{"formula": "beta-GeS2", "sg": "P21/c", "case": "Ge vacancy, site 4e at 0.34 0.5 0.7, in the growth that favours it most", "xc": "r2SCAN+rVV10 with HSE06 band edges", "remark": "further charges may be stable", "formation energy with Fermi level at valence band top (charge +2) [eV]": 0.18, "formation energy with Fermi level at valence band top (charge +1) [eV]": 1.02, "formation energy with Fermi level at valence band top (charge 0) [eV]": 2.07, "formation energy with Fermi level at valence band top (charge -1) [eV]": 4.46, "formation energy with Fermi level at valence band top (charge -2) [eV]": 6.69, "formation energy with Fermi level at valence band top (charge -3) [eV]": 10.33}
{"formula": "hexagonal SiO2", "sg": "P6322", "case": "-2.4% uniaxial strain along [11-20], other dimensions held", "xc": "HSE06+BSE", "binding energy of the lowest direct exciton [eV]": 1.384, "reflectance at 589 nm [%]": 4.445, "refractive index at 589 nm": 1.534, "expt.": "unstrained SiO2 (amorphous, fused silica): refractive index 1.459 (fiber); unstrained SiO2 (α-quartz, P3121): exciton binding energy 0.6 eV (single crystal, approximate, absorption edge minus first exciton peak)"}
{"formula": "cubic Tl12As", "sg": "Im-3", "xc": "r²SCAN", "shear modulus [GPa]": 3, "Young's modulus [GPa]": 8}
{"formula": "Zn(NH3)2Se4", "sg": "P21", "xc": "r2SCAN+rVV10 shifted to the HSE06 gap", "calculated onset above band gap [eV]": 0.11, "onset of direct absorption at 10 per μm [eV]": 2.51, "direct absorption at 589 nm [per μm]": 3.6, "efficiency of an ideal solar cell 0.5 μm thick by direct absorption [%]": 21.7}
{"formula": "P-3m1 Ac2O3(0001) on P-31m InSiTe3(0001)", "xc": "r2SCAN+rVV10", "work of separation [J/m²]": 0.39, "shortest distance across [Å]": 3.24, "interface dipole [eV]": -0.03}
{"formula": "trigonal RbKTcF6", "sg": "P-31c", "xc": "r²SCAN", "electrons per atom (filled shells, F 2p)": 5.6, "band centre from the valence band top (filled shells, F 2p) [eV]": -3.98}
{"formula": "monoclinic Tl2BaSn2Se4", "sg": "C2/m", "case": "119Sn Mössbauer resonance", "xc": "r2SCAN+rVV10", "isomer shift against CaSnO3 or SnO2 (Sn) [mm/s]": 2.71, "quadrupole splitting (Sn) [mm/s]": 0.82, "field gradient Vzz (Sn) [×10²¹ V/m²]": -9.90, "field gradient's asymmetry (Sn)": 0.01}
{"formula": "orthorhombic TaNb3Ru2", "sg": "Amm2", "xc": "r²SCAN", "mean distance from Nb to its 14 nearest neighbours [Å]": 2.967}